DFT results

1. AuAg$_{2}$PS$_{4}$ in Fmm2: r2SCAN largest electrons' part of the Pockels coefficient 2.95 pm/V
2. Al$_{2}$SrO$_{4}$ in Ama2: r2SCAN largest electrons' part of the Pockels coefficient 0.29 pm/V